At the r2SCAN level, the Ti-Co-Al compound TiCo2Al (space group P4/mmm) (remark: another spin order may be lower) shows a total spin moment of 1.01 μB/formula unit.

According to MS0, MnReFe4Al6 (space group C2/m) (remark: another spin order may be lower) has a total magnetic moment of 4.92 μB/formula unit.

According to r2SCAN, Li2Mg2Nb5Ir5Zn4Ga2 (space group Imm2) has a net magnetic moment per formula unit of 0.00 μB.

At the r2SCAN level, bismuth oxide (space group R32) shows a magnetic moment of 0.00 μB per formula unit.